Simulation summary

formula, symmetry, functional, result, expt.
Rb2BiS2F, P-3m1, r2SCAN+rVV10, density 4.89 g cm⁻³; formation energy with respect to competing phases 4 meV atom⁻¹; cohesive energy Ec 3.47 eV atom⁻¹, -
Rb3Lu3Te2S4, P-3m1, r2SCAN+rVV10, density 5.62 g cm⁻³; formation energy with respect to competing phases 42 meV atom⁻¹; cohesive energy Ec 4.70 eV atom⁻¹, -
Eu2MgHfO6, R3, r2SCAN, density 7.76 g cm⁻³; cohesive energy Ec 6.18 eV atom⁻¹, -
MnF3, P2/c, r2SCAN+U+rVV10, density 4.31 g cm⁻³, "MnF3 (triclinic, distorted rhombohedral, P-1): density 3.66 g/cm³ (powder, X-ray diffraction)"